Calculated properties

Q: What does SevenNet-0 (machine-learned potential) give for CdIn2SnO6 (R3)?
A: The cell volume (hexagonal axes) is 403.1 Å³, the number of atoms in the cell is 30 and the volume per atom is 13.44 Å³.